crystal  space group  method  result
monoclinic ordered SiSe1.5S0.5  P21, no. 4  r²SCAN+rVV10  unit cell volume (12 atoms) 310.4 Å³
cubic Ba3KGeCl3  Pm-3m, no. 221  HSEsol  unit cell volume 270.1 Å³; number of atoms in the cell 8
VPt8  I4/mmm  r²SCAN+rVV10  unit cell volume (Z = 2) 266.6 Å³; volume per atom 14.81 Å³
trigonal AlGa3N3As  P3m1, no. 156  r²SCAN+SOC  unit cell volume (8 atoms) 108.4 Å³
tetragonal K3SeO4F  I4/mcm, no. 140  SevenNet-0 (machine-learned potential)  unit cell volume 649.8 Å³; number of atoms in the cell 36
tetragonal MoLi2S4  I-42m, no. 121  optPBE-vdW  unit cell volume 351.6 Å³; number of formula units Z 2
trigonal Rh9TiZr2  P-3m1, no. 164  r²SCAN+SOC  unit cell volume 177.3 Å³; number of atoms in the cell 12; volume per atom 14.77 Å³
hexagonal BeHf3  P63/mmc, no. 194  PBEsol  unit cell volume 145.7 Å³; number of formula units Z 2